crystal & symmetry & system & functional & result \\
\hline
Zr3S5Te & P31m & sheet, 2 layers & rVV10 & cleavage energy 0.4 J/m² \\
Co₄Pd₃ & I4/mmm, no. 139 & - & PBEsol & current-weighted MFP at 300 K 47 nm; spin polarisation of the current towards the majority spin 89 % \\